DFT results

compound	theory	remark	effective metal work function [eV]
Sr3Fe/a-Al2O3 stack	r²SCAN	a learned potential made the glass; this method failed a lab check: effective work function on HfO₂	3.38
Sr3Ni/a-ZrO2 stack	r²SCAN	a learned potential made the glass; this method failed a lab check: effective work function on HfO₂	3.536
PtSi/a-Al2O3 stack	r²SCAN	a learned potential made the glass; this method failed a lab check: effective work function on HfO₂	4.49
Re3Ta on amorphous HfSiO4	r²SCAN	a learned potential made the glass; this method failed a lab check: effective work function on HfO₂	4.28
Ni3Pt/a-ZrO2 stack	r²SCAN	a learned potential made the glass; this method failed a lab check: effective work function on HfO₂	4.56
crystalline Zr/a-HfSiO4 stack, interfacial oxygen 7 nm⁻²	r²SCAN	a learned potential made the glass; this method failed its lab check	3.922